Computed values

Formula, Symmetry, System, Functional, Remark, Surface energy [J/m²]
Al2Te4O11, Pc, (111) surface, r2SCAN, perhaps lowered by a distortion, 0.62